epsilon-HfH2 (I4/mmm, tetragonal)
functional: HSE06 + SOC
intrinsic charge-carrier density (ni, 300 K): 1.3e+21 cm^-3
intrinsic charge-carrier density (ni, 600 K): 1.4e+21 cm^-3
intrinsic charge-carrier density (ni, 900 K): 1.5e+21 cm^-3